Crystal; Symmetry; System; Functional; Remark; Result
Tl4Cu9O8; C2/m; -; r²SCAN+U+rVV10; -; "density 7.80 g/cm³; energy above competing phases 136 meV/atom"
Pd₆In₃Mg₂Ga; Cmmm, No. 65; -; DFT-PBEsol; -; lowest optical phonon at the zone centre (negative if imaginary) 54.29 cm⁻¹
ScSb5; P21/m; -; DFT (r2SCAN); -; "density 6.18 g/cm³; energy above competing phases 222 meV/atom; cohesive energy 2.93 eV/atom; states at Fermi level 0.32 per eV per atom"
SrLaSn₂; Pmc2₁, No. 26; -; DFT (r2SCAN); -; "mean Bader charge (Sr) 1.31 e; mean Bader charge (La) 1.29 e; mean Bader charge (Sn) -1.30 e"
zinc-blende gallium arsenide; F4̄3m, No. 216; Asᵢ; r²SCAN with HSE06 band edges; -; "transition level above valence band (+2/+1) 0.02 eV; transition level below conduction band (+2/+1) 1.33 eV; transition level above valence band (0/-1) 1.02 eV; transition level below conduction band (0/-1) 0.33 eV"
TiN(001)/MgO(001) stack; -; -; r²SCAN+rVV10; this method failed a lab check: a work of adhesion's change between two substrates; "work of separation 0.55 J/m²; work of adhesion (at most twice the metal's surface energy) 0.55 J/m²; contact angle 134 degrees"
BaCuBiS₃; P2₁/m, No. 11; +0.75% [010] uniaxial strain; DFT (r2SCAN); doubtful; hole mass (harmonic mean over directions) 1.673 m_e
Ag2Nb(S2)(P2S6); Pnma; on the r2SCAN structure; B3LYP; -; calculated band gap 3.1 eV